Computed values

| Compound | Symmetry | Theory | Energy above hull [meV/atom] | Cohesive energy [eV/atom] | Density [g/cm³] | Formation energy with spin-orbit coupling [eV/atom] |
|---|---|---|---|---|---|---|
| PtC10N2H8Cl2F2 | P-1, triclinic | r²SCAN+rVV10 | 280 | 4.92 | 2.68 | -0.278 |